First-principles data

According to HSE06, Ti4AlSiC2 in P-6m2 (remark: doubtful: it includes the strain energy of another functional's geometry) has a ΔEf of -0.88 eV per atom. At the r²SCAN level, Ti2AuAl3 in P63/mmc shows a lightness in the CIE L*a*b* color space of 77, a CIELAB red-green coordinate a* of 0.00, a CIELAB yellow-blue coordinate b* of 4 and a chroma (C*ab) of 4. According to r2SCAN+rVV10, Sr4GeTeI2 in P2/m has an energy separation between the two highest valence bands of 0.44 eV. At the r2SCAN+rVV10 level, Sn3PSe2 in I4/mmm shows a DOS-weighted average of E − EF over occupied Se 4p states of -3.56 eV. At the r2SCAN+SOC level, Ag2TeS3 in Cmc21 shows an energy separation of the spin-split valence bands of 49 meV and a spin splitting of the conduction band of 18 meV. At the r²SCAN level, ScMgCu4Al2 in P4/mmm shows a dip position in the reflection spectrum of 700 nm and a reflectance at the dip of 61 %. At the r2SCAN+U level, Mg2NiTa2O8 in C2/c shows a volume dependence of the magnetic moment, ∂ln m/∂ln V of -0.03 and a B of 158 GPa. According to r²SCAN, ordered In1.5Ga0.5O3 in Cmc21 has an average partial charge on indium by Bader partitioning of 1.98 e, an average partial charge on gallium by Bader partitioning of 1.87 e and an average partial charge on oxygen by Bader partitioning of -1.30 e.